Computed values

Task: estimate the DFT-r2SCAN result for CoAsO₄ in No. 74.
Answer: conventional cell volume (24 atoms) 249.9 Å³

Task: estimate the GFN1-xTB (tight binding) result for SiGe₇ in No. 8.
Answer: cell volume V (16 atoms) 384.3 Å³ and volume per atom 24.02 Å³

Task: estimate the DFT-PBEsol result for La₃Pt₂NiZnSn₂ in No. 38.
Answer: volume of the conventional unit cell 393.3 Å³ and number of formula units Z 2

Task: estimate the PET-OMAD-S (machine-learned potential) result for BaPdZnIn intermetallic in No. 160.
Answer: cell volume (hexagonal axes, 12 atoms) 311.2 Å³ and volume per atom 25.94 Å³

Task: estimate the HSEsol result for corundum-type Ti₂O₃ in No. 167.
Answer: conventional cell volume (hexagonal axes, Z = 6) 306.6 Å³

Q: What does r²SCAN+rVV10 give for K3OI in Pm-3m?
A: The unit cell volume is 144.7 Å³ and the number of atoms in the cell is 5.

Task: estimate the DFT-r2SCAN result for Al24ZrGe4TcO48 in P2.
Answer: unit cell volume 788.6 Å³ and number of atoms in the cell 78

Task: estimate the r²SCAN+rVV10 result for NiAs-type CoSb in No. 194.
Answer: volume of the unit cell (4 atoms) 66.04 Å³

Q: What does DFT (LDA) give for wurtzite GaN in P63mc?
A: The cell volume V is 44.30 Å³ and the number of formula units Z is 2.

Task: estimate the DFT-r2SCAN result for Sr₃LaWN₅ (strontium lanthanum tungsten nitride) in No. 14.
Answer: unit-cell volume 1474 Å³ and number of atoms in the cell 80

Task: estimate the r²SCAN+rVV10 result for Cs₂As₃ (cesium arsenide) in No. 69.
Answer: unit cell volume (40 atoms) 1554 Å³

Q: What does DFT-r2SCAN give for Pt₆Ir₄AlCo intermetallic in No. 38 (remark: not the ground state)?
A: The unit cell volume is 348.5 Å³ and the number of atoms in the cell is 24.

Q: What does DFT-PBEsol give for PdIr₂Si₂ (palladium iridium silicide) in No. 164?
A: The unit-cell volume is 71.45 Å³ and the number of formula units Z is 1.

Q: What does DFT-PBE give for K₂CaNI in No. 123?
A: The unit cell volume is 157.4 Å³ and the number of formula units Z is 1.

Task: estimate the HSE06+D3 result for SnSeS in No. 160.
Answer: cell volume (hexagonal axes) 212.5 Å³ and number of formula units Z 3

Task: estimate the DFT-r2SCAN result for Nb₃C (niobium carbide) in No. 12.
Answer: volume of the conventional unit cell (160 atoms) 2414 Å³

Q: What does DFT-HSE06 give for Cs₄RbAuO₂Se in No. 123?
A: The unit cell volume is 332.0 Å³, the number of atoms in the cell is 9 and the volume per atom is 36.88 Å³.

Q: What does DFT-PBEsol give for ScRu₃B₂ (scandium ruthenium boride) in No. 191?
A: The volume of the unit cell (Z = 1) is 74.23 Å³ and the volume per atom is 12.37 Å³.

Task: estimate the DFT-r2SCAN result for cuprite (Cu₂O).
Answer: volume of the unit cell (6 atoms) 77.14 Å³

Q: What does DFT-r2SCAN give for Ac₃MnRe₂N₈ (actinium manganese rhenium nitride) in No. 164?
A: The unit cell volume is 215.7 Å³, the number of atoms in the cell is 14 and the volume per atom is 15.41 Å³.

Q: What does PET-OMat-S (machine-learned potential) give for FeMn2Pt in Pmmm (remark: not the ground state)?
A: The unit cell volume is 47.70 Å³ and the number of atoms in the cell is 4.

Task: estimate the PET-OMat-S (machine-learned potential) result for In₃AlP₄ (indium aluminum phosphide) in No. 24.
Answer: cell volume V 795.0 Å³, number of atoms in the cell 32 and volume per atom 24.85 Å³

Task: estimate the BEEF-vdW result for Ta₅Rh intermetallic in No. 123.
Answer: unit cell volume (Z = 1) 105.7 Å³

Q: What does DFT-r2SCAN give for Na2CdSnS4 in I-4?
A: The volume of the conventional unit cell is 427.5 Å³ and the number of atoms in the cell is 16.

Task: estimate the SevenNet-l3i5+D3(BJ) (machine-learned potential) result for ScHBrI in R3m.
Answer: volume of the conventional unit cell (hexagonal axes) 260.0 Å³ and number of formula units Z 3

Q: What does DFT-r2SCAN give for Cu₄In₂Sn intermetallic in No. 63?
A: The unit cell volume is 475.4 Å³ and the number of atoms in the cell is 28.

Task: estimate the PET-OMat-S (machine-learned potential) result for Hf2VTiO8 in P-4m2.
Answer: volume of the unit cell (12 atoms) 127.5 Å³

Task: estimate the DFT-r2SCAN result for Sc₁₂Fe₆Sb (scandium iron antimonide) in No. 204.
Answer: unit cell volume (38 atoms) 752.8 Å³

Q: What does DFT-r2SCAN give for Mg₃Pd₂Zn₂Ga₄ intermetallic in No. 164?
A: The volume of the unit cell is 190.7 Å³, the number of atoms in the cell is 11 and the volume per atom is 17.34 Å³.

Q: What does DFT-r2SCAN give for NbFe₃ intermetallic in No. 225?
A: The cell volume V is 209.1 Å³ and the number of atoms in the cell is 16.

Q: What does DFT-r2SCAN give for Nb3P2N2 in P-6m2?
A: The unit cell volume is 91.42 Å³, the number of formula units Z is 1 and the volume per atom is 13.06 Å³.

Task: estimate the PET-OMat-S (machine-learned potential) result for In4ScAlAs5N in P3m1.
Answer: cell volume 311.9 Å³ and number of formula units Z 1